Simulation summary

According to a learned potential, melt-quenched amorphous AsSbSe (atomic ratio As:Sb:Se = 9:23:68) (remark: the network and its density may be an artifact of the potential) has a density ρ of 4.903 g cm⁻³ and a number of atoms per unit volume of 33.383 atoms/nm³.